First-principles data

crystal  space group  method  remark  result
Zn15SnGe16O48  R3  r2SCANh  -  magnetic moment per formula unit 0.00 μB
hexagonal Co3N  P6_322, hexagonal  HSE06  other calculations of this phase find no net moment  total spin moment 4.00 μB per formula unit
orthorhombic VNbAs2  Pnma, orthorhombic  r2SCAN  -  net magnetic moment 0.00 μB per formula unit
tetragonal WTa4Te2  I4/mmm, tetragonal  r2SCAN+rVV10  -  magnetic moment 0.00 μB per formula unit